crystal & symmetry & functional & remark & result \\
\hline
Hf3GeSi & Cmmm & r²SCAN & - & magnetic moment 0.00 μB per formula unit \\
AgCs$_{6}$I$_{5}$ & P$\bar{3}$m1 & r²SCAN+rVV10 & - & net moment per formula unit 0.00 μB \\
Al$_{2}$CuNi$_{3}$ & P3m1 & PBEsol & - & total magnetic moment per formula unit 0.23 μB \\
NbFeTe$_{3}$ & P2$_{1}$/m & r²SCAN+rVV10 & - & total magnetic moment 0.00 μB per formula unit \\
SnTiCdSe$_{4}$Br$_{2}$ & P3m1 & r²SCAN+rVV10 & - & magnetic moment 0.00 μB per formula unit \\
Mn$_{3}$BaS$_{4}$ & Pma2 & r²SCAN & - & total magnetic moment 0.00 μB per formula unit \\
Sb$_{2}$S & P$\bar{3}$m1 & r²SCAN+rVV10 & - & net moment 0.00 μB/formula unit \\
RuNiSr$_{2}$O$_{6}$ & Fm$\bar{3}$m & r²SCAN+U & - & net magnetic moment 4.0 μB per formula unit \\
PtK$_{2}$Br$_{5}$ & Cmcm & r²SCAN+rVV10 & - & magnetic moment 0.00 μB per formula unit \\
Eu$_{4}$Na$_{5}$Si$_{4}$O$_{16}$F & I$\bar{4}$ & r²SCAN & - & total magnetic moment 24.0 μB/formula unit \\
cubic calcium ruthenium trioxide & - & PW91 & not the ground state & total magnetic moment 1.94 μB per formula unit \\
Mn$_{2}$V & C2/m & PBEsol & - & net magnetic moment 0.18 μB per formula unit \\
TiRuRhIn & P4/nmm & r²SCAN & - & magnetic moment 0.00 μB per formula unit \\
RaSiO$_{3}$ & Pnma & r²SCAN & - & magnetic moment 0.00 μB/formula unit \\
PtCdSi & P4/nmm & r²SCAN & - & net moment per formula unit 0.00 μB \\
BeCa$_{3}$ON$_{2}$ & P4/mmm & HSE06 & - & magnetic moment per formula unit 0.00 μB \\